DFT results

DFT (r2SCAN) run on crystalline Ta3HfN4 electrode on a-ZrO2, with 7 interfacial O atoms per nm² (remark: a learned potential made the glass; this method failed its lab check) finished: gate electrode EWF = 4.599 eV
DFT (r2SCAN) run on non-crystalline HfSiO4, Co on the Si site, Δμ_Co = 0 (fcc Co), Δμ_Si = 0 (elemental Si), EF − E_VBM = 0, site average (remark: the same calculation in HSE06 failed its lab check; a learned potential made the glass) finished: defect formation energy E_f in the +1 charge state = 6.68 eV, defect formation energy E_f in the 0 charge state = 6.96 eV, defect formation energy E_f in the -1 charge state = 8.51 eV, defect formation energy E_f in the -2 charge state = 10.79 eV, defect formation energy E_f in the -3 charge state = 15.22 eV
DFT (r2SCAN) run on BaAgZn (P-6m2) finished: Ba 5d contribution to N(EF) in states per eV per Ba atom = 1.04, Ag 4d contribution to N(EF) in states per eV per Ag atom = 0.033, Zn 3d contribution to N(EF) in states per eV per Zn atom = 0.004
DFT-PBEsol run on In3Au4Sb3Bi2 (No. 8), Sn on the Bi site (next to 4 Au and 6 Sb), 1/6 substitution finished: density of states N(E) averaged over approximately EF ± 0.4 eV = 0.380 states/eV per atom
r2SCAN shifted to the HSE06 gap run on Ag2CuMgCl6 (No. 1) finished: calculated absorption threshold measured from the band-gap energy = 0.05 eV, direct optical absorption onset E_onset at 10 μm⁻¹ = 2.00 eV, direct contribution to the absorption coefficient at 589 nm = 28 per μm, photovoltaic efficiency limit of a 0.5 μm film from direct optical transitions = 22.3 %
DFT (r2SCAN) run on ScNi4Si (No. 65) finished: plasma frequency ωp = 4.6 eV, Fermi-surface rms of the electron group velocity = 0.41 ×10⁶ m/s, spin-summed density of states at the Fermi energy = 0.60 per eV per atom, λep = 0.30, electron-phonon coupling parameter for transport = 0.29, median phonon energy weighted by α_tr²F(ω)/ω = 20 meV
r2SCAN+U shifted to the HSE06 gap run on FrMnFeF6 (No. 74) finished: calculated absorption threshold measured from the band-gap energy = 0.16 eV, direct optical absorption onset E_onset at 10 μm⁻¹ = 2.89 eV, direct contribution to the absorption coefficient at 589 nm = 2.7 per μm, photovoltaic efficiency limit of a 0.5 μm film from direct optical transitions = 21.7 %
DFT (r2SCAN) run on Cu5Al2Si (No. 139) finished: real part of the dielectric function at 633 nm = -20, imaginary relative permittivity (2nk) at 633 nm = 19